Calculated properties

Cd4HgSe5 [R3m] by PET-OMat-S (machine-learned potential) → unit-cell volume (hexagonal axes) 902.5 Å³, number of formula units Z 3
L12 TiZn$_{3}$ [Pm$\bar{3}$m] by DFT-r2SCAN → cell volume (4 atoms) 58.40 Å³, volume per atom 14.60 Å³
Cs$_{2}$Pd$_{3}$Se$_{5}$ [Cm] by HSEsol → unit cell volume 616.2 Å³, number of formula units Z 2, volume per atom 30.81 Å³
Tl2Ca3Cl8 [R-3m] by DFT-r2SCAN → conventional cell volume (hexagonal axes, Z = 3) 1275 Å³
Ti$_{2}$Pd$_{3}$Au$_{3}$ [R32] by DFT-r2SCAN → conventional cell volume (hexagonal axes, Z = 3) 388.3 Å³
CaGa$_{4}$O$_{7}$ [C2/c] by PET-OMAD-S+D3(BJ) (machine-learned potential) → conventional cell volume (48 atoms) 638.3 Å³
Ca3RuO5 [P212121] by DFT-r2SCAN → volume of the conventional unit cell 489.2 Å³, number of formula units Z 4
C$_{30}$H$_{24}$N$_{10}$O$_{2}$ [P$\bar{1}$] by r2SCAN+rVV10 → volume of the unit cell (66 atoms) 623.0 Å³, volume per atom 9.440 Å³
TlCuSc$_{2}$Se$_{4}$ [R3m] by r2SCANh → conventional cell volume (hexagonal axes) 565.0 Å³, number of atoms in the cell 24
Te (tellurium) [R$\bar{3}$] by DFT-PBEsol (remark: doubtful: it relaxed to a cell whose proportions differ from the given one's by over 8%) → volume of the conventional unit cell (hexagonal axes) 591.3 Å³, number of atoms in the cell 18
BaGa$_{4}$O$_{7}$ [P312] by DFT-r2SCAN → conventional cell volume (Z = 1) 153.2 Å³
LiCoOsO$_{4}$ [P4$_{1}$22] by PBE+U → volume of the conventional unit cell 307.4 Å³, number of formula units Z 4
Pu$_{2}$SeS [P4/mmm] by DFT-PBEsol → cell volume 90.16 Å³, number of formula units Z 1
SrMgAu$_{2}$Si$_{2}$ [P$\bar{3}$m1] by HSEsol+SOC → conventional cell volume 117.8 Å³, number of atoms in the cell 6
TmZrPd$_{4}$Sn$_{2}$ [P4/mmm] by DFT-PBE → unit cell volume (8 atoms) 149.9 Å³
HfZr$_{2}$CN$_{2}$ [P3m1] by DFT-r2SCAN → unit cell volume (6 atoms) 73.42 Å³
Pd$_{5}$Zn [Cmmm] by DFT (LDA) → unit cell volume 167.2 Å³, number of atoms in the cell 12
BeMo$_{2}$O$_{4}$ [Ima2] by r2SCAN+U → cell volume V 284.5 Å³, number of atoms in the cell 28
ZrVSnS6 [P3m1] by rev-vdW-DF2 → unit cell volume 187.8 Å³, number of atoms in the cell 9, volume per atom 20.87 Å³
Ba2SrO3 [Immm] by BEEF-vdW → volume of the unit cell (12 atoms) 247.1 Å³
CaV$_{2}$O$_{6}$ (calcium metavanadate) [C2/m] by r2SCAN+U → unit cell volume 255.2 Å³, number of atoms in the cell 18
Y2Hf2O7 [C2/m] by PET-OMAD-S (machine-learned potential) → unit cell volume (22 atoms) 350.5 Å³
SrCaPb$_{2}$Se$_{6}$ [I$\bar{4}$2m] by MACE-MPA-0 (machine-learned potential) → volume of the unit cell 641.0 Å³, number of formula units Z 2
TiFe$_{2}$Si [Fm$\bar{3}$m] by PET-OMat-S (machine-learned potential) → unit cell volume 183.8 Å³, number of formula units Z 4
LiFeAlF6 [C2] by r2SCAN+U → unit cell volume 185.2 Å³, number of atoms in the cell 18, volume per atom 10.29 Å³
Nb2Sn3Te10 [C2/m] by r2SCAN+D3(BJ) → volume of the conventional unit cell 918.8 Å³, number of atoms in the cell 30
orthorhombic silicon disulfide by vdW-DF-cx → unit cell volume (Z = 4) 291.1 Å³
Pt$_{7}$Ni [Fm$\bar{3}$m] by DFT (LDA) → cell volume 459.3 Å³, number of atoms in the cell 32
Ge$_{2}$Sb$_{2}$Te$_{5}$ (GST) [Cm] by DFT-PBEsol → volume of the unit cell 538.4 Å³, number of atoms in the cell 18
hexagonal close-packed tin by DFT-r2SCAN → unit-cell volume 54.00 Å³, number of atoms in the cell 2, volume per atom 27.00 Å³
ZrWSi [P3m1] by DFT-PBEsol → unit cell volume (3 atoms) 53.13 Å³
Ta$_{4}$WRu$_{3}$ [I4/mmm] by DFT-r2SCAN → unit-cell volume 255.3 Å³, number of formula units Z 2, volume per atom 15.96 Å³